Computed values

Compound & Symmetry & Method & 450 nm reflectance [%] & 550 nm reflectance [%] & 633 nm reflectance [%] & 650 nm reflectance [%] \\
\hline
intermetallic CoZnIn & Pmmm & r2SCAN & 50 & 55 & 56 & 57 \\
intermetallic MgPtCuZn & F$\bar{4}$3m & r2SCAN & 42 & 71 & 87 & 88 \\
Ta$_2$Mo$_2$C$_3$ (tantalum molybdenum carbide) & C2/m & r2SCAN & 49 & 54 & 56 & 56 \\
Pt$_3$Bi$_2$S$_2$ (platinum bismuth sulfide) & I2$_1$3 & r2SCAN & 45 & 49 & 48 & 48 \\
Ru$_4$InSb$_{12}$ (ruthenium indium antimonide) & Im$\bar{3}$ & r2SCAN & 55 & 49 & 47 & 47 \\
intermetallic Mg$_2$Zn$_2$Al$_3$ & C2/m & r2SCAN & 82 & 81 & 77 & 76 \\
NiCuBi2 & P-3m1 & r2SCAN & 63 & 66 & 70 & 70 \\
intermetallic SrMg$_3$Rh$_2$ & P6/mmm & r2SCAN & 49 & 52 & 52 & 52 \\
intermetallic ScCo$_4$Sn & F$\bar{4}$3m & r2SCAN & 58 & 63 & 68 & 68 \\
intermetallic HfPdGa$_2$ & Cmcm & r2SCAN & 50 & 51 & 54 & 54 \\
intermetallic Ta$_2$Ga$_5$ & P4/mbm & r2SCAN & 50 & 53 & 54 & 55 \\
intermetallic Ca$_2$RhPd & P4/mmm & r2SCAN & 50 & 63 & 67 & 67 \\
FePdO$_4$ (iron palladium oxide) & I4$_1$md & r2SCAN+U & 38 & 36 & 36 & 36 \\
intermetallic Ti$_4$MnCo & P4/mmm & r2SCAN & 50 & 55 & 56 & 57 \\
MgHf$_3$N$_4$ (magnesium hafnium nitride) & Pm$\bar{3}$m & r2SCAN & 16 & 50 & 52 & 60 \\
SmAuSb$_2$ (samarium gold antimonide) & P4/nmm & r2SCAN+rVV10 & 57 & 55 & 54 & 53 \\
Ta$_6$AlGe (tantalum aluminum germanide) & Pm$\bar{3}$ & r2SCAN & 55 & 57 & 56 & 56 \\
intermetallic Hf$_2$V$_3$Ru & P6$_3$/mmc & r2SCAN & 57 & 59 & 63 & 64 \\
Sr3Pd4In2 & C2/m & r2SCAN & 45 & 55 & 59 & 60 \\
intermetallic PtCuAu & I4mm & r2SCAN & 54 & 64 & 66 & 66 \\
Tb$_5$Si$_3$B & P6$_3$/mcm & r2SCAN & 43 & 44 & 46 & 46 \\
SrNiGe (strontium nickel germanide) & Pnma & r2SCAN & 37 & 44 & 47 & 47 \\
La$_3$Ag$_4$Sn$_2$Ge$_2$ (lanthanum silver tin germanide) & Immm & r2SCAN & 50 & 49 & 49 & 50 \\
intermetallic LiLuCuAl & F$\bar{4}$3m & r2SCAN & 43 & 46 & 48 & 49 \\
Hf$_5$NbSi$_4$ (hafnium niobium silicide) & P4/m & r2SCAN & 44 & 48 & 50 & 51 \\
AgCu$_2$GaTe$_4$ (silver copper gallium telluride) & I$\bar{4}$2m & r2SCAN+rVV10 & 23 & 15 & 4 & 6 \\
VCrRhIr & Pmmm & r2SCAN & 64 & 66 & 66 & 66 \\
Ti$_4$Ni$_{15}$Sb (titanium nickel antimonide) & P4/mmm & r2SCAN & 66 & 63 & 66 & 67 \\
intermetallic Ti$_3$Nb$_3$Au$_2$ & R32 & r2SCAN & 64 & 65 & 69 & 69 \\
NbWTe4 & Cm, no. 8 & r2SCAN+rVV10 & 41 & 37 & 37 & 37 \\
Sr$_2$ScSnO$_6$ (strontium scandium tin oxide) & Fm$\bar{3}$m & r2SCAN & 7 & 5 & 3 & 2 \\
Rh2FeAl & P4/mmm & r2SCAN & 56 & 57 & 58 & 58 \\